Computed values

LaAlSi2O7 (space group C2)
functional: GGA-PBEsol
unit-cell volume: 255.1 Å³
number of atoms in the cell: 22

CsNbO3 (space group R3m)
functional: MACE-MPA-0 (machine-learned potential)
cell volume (hexagonal axes, Z = 3): 239.6 Å³